Simulation summary

Q: What does r²SCAN+rVV10 give for monazite-type LaVO4(011) with a tetragonal ZnCN2(110) overlayer?
A: The work of separation is 0.57 J/m², the shortest distance across is 1.98 Å and the interface dipole is 0.31 eV.

Task: estimate the r²SCAN + spin-orbit coupling result for holes in monoclinic titanium(IV) carbonate (P21/c).
Answer: Seebeck coefficient at 900 K (doping 1e+18 per cm³) 830 μV/K, Seebeck coefficient at 900 K (doping 1e+19 per cm³) 631 μV/K, Seebeck coefficient at 900 K (doping 1e+20 per cm³) 433 μV/K and Seebeck coefficient at 900 K (doping 1e+21 per cm³) 237 μV/K

Task: estimate the r²SCAN + spin-orbit coupling result for electrons in RbNaTiO3 (C2/c).
Answer: Seebeck coefficient at 900 K (doping 1e+18 per cm³) -755 μV/K, Seebeck coefficient at 900 K (doping 1e+19 per cm³) -556 μV/K, Seebeck coefficient at 900 K (doping 1e+20 per cm³) -359 μV/K and Seebeck coefficient at 900 K (doping 1e+21 per cm³) -165 μV/K

Task: estimate the r2SCAN result for tetragonal ZnFe4Hf5 (P4/mmm).
Answer: formation energy -0.16 eV/atom

Q: What does r²SCAN+SOC give for the (11-20) face of trigonal Mo2TiSiC4 (P3m1) (8.3 Å slab)?
A: The surface ionization energy is 4.23 eV.

Task: estimate the HISS+SOC result for K2YBiS4 (P2/m).
Answer: bulk modulus 46 GPa

Q: What does SevenNet-l3i5 (machine-learned potential) give for tetragonal ordered Ba0.8Ca0.2O (I4/m)?
A: The formation energy is -2.54 eV/atom.

Q: What does r²SCAN+U give for WO2 (P42/mnm) (remark: may be too low, without LO-TO splitting)?
A: The highest phonon frequency is 681 cm-1.

Task: estimate the r2SCAN result for Sr2Au5Ga3 (P-4m2).
Answer: states at Fermi level with spin-orbit coupling 0.28 per eV per atom

Task: estimate the r²SCAN+rVV10 result for monoclinic BiZr2Te (P21/c).
Answer: electrons per atom (filled shells, Zr 4d) 3.2, band centre from the Fermi level (filled shells, Zr 4d) -2.00 eV, electrons per atom (filled shells, Bi 6s) 1.6, band centre from the Fermi level (filled shells, Bi 6s) -11.13 eV, electrons per atom (filled shells, Bi 6p) 3.6 and band centre from the Fermi level (filled shells, Bi 6p) -2.71 eV

Q: What does PET-OMat-S (machine-learned potential) give for the point defect Ge_Rh^{0} (12-fold site) in hexagonal Rh6SrGe3Si (P-6m2) (relative to the pure elements, supercell of 33 atoms)?
A: The formation energy is 1.27 eV.

Task: estimate the TPSS result for Ba2MoWO8 (I-4) (remark: doubtful).
Answer: hole mass (harmonic mean over directions) 3.340 m_e